Task: estimate the hybrid DFT (HSE06) result for CdVO3 (space group P4mm) (remark: another spin order may be lower).
Answer: total spin moment per formula unit 1.00 μB

Q: What does DFT (r2SCAN) give for hexagonal intermetallic PtCuBe5 (space group P-6m2)?
A: The total spin moment per formula unit is 0.00 μB.

Task: estimate the DFT (r2SCAN) result for trigonal vanadium molybdenum rhenium boride (VMoReB6) (space group P3m1).
Answer: total spin moment per formula unit 0.00 μB

Task: estimate the DFT (r2SCAN) result for monoclinic Cu(OH)Cl (space group P2_1/c).
Answer: total spin moment per formula unit 0.00 μB

Task: estimate the DFT (r2SCAN) result for Sc3ZrN (space group P-3m1) (remark: the magnetic order is undecided).
Answer: total spin moment per formula unit 0.00 μB

Q: What does r2SCAN+rVV10 give for trigonal RbGd3O4F2 (space group P-3m1) (remark: the magnetic order is undecided)?
A: The total spin moment per formula unit is 7.0 μB.

Q: What does DFT (r2SCAN) give for orthorhombic CuFeO(AsO4) (space group Pnma)?
A: The total spin moment per formula unit is 0.00 μB.

Q: What does DFT (r2SCAN) give for orthorhombic cesium lithium tantalum oxide (Cs2LiTaO4) (space group Cmc2_1)?
A: The total spin moment per formula unit is 0.00 μB.

Task: estimate the DFT (r2SCAN) result for rhombohedral nickel platinum oxide (NiPtO3) (space group R-3) (remark: not the ground state).
Answer: total spin moment per formula unit 2.0 μB

Task: estimate the DFT (r2SCAN) result for rhombohedral radium palladium zirconium oxide (Ra2PdZrO6) (space group R-3m).
Answer: total spin moment per formula unit 0.00 μB

Q: What does DFT (r2SCAN) give for BaMg2Cl6 (space group P-31m)?
A: The total spin moment per formula unit is 0.00 μB.

Q: What does TASK give for cubic rubidium gold nickel fluoride (Rb2AuNiF6) (space group Fm-3m) (remark: another spin order may be lower)?
A: The total spin moment per formula unit is 1.0 μB.

Task: estimate the DFT (r2SCAN) result for rhombohedral BaMn(BO3)2 (space group R-3).
Answer: total spin moment per formula unit 0.00 μB

Task: estimate the r2SCAN+rVV10 result for wurtzite-derived Mg2SbN3 (space group Cmc2_1).
Answer: total spin moment per formula unit 0.00 μB

Task: estimate the rMS-RPBEl result for L21 DyAg2In (remark: other calculations of this phase find no net moment).
Answer: total spin moment per formula unit 4.78 μB

Task: estimate the DFT (r2SCAN) result for Mn3Ni2Zn (space group C2/m).
Answer: total spin moment per formula unit 0.00 μB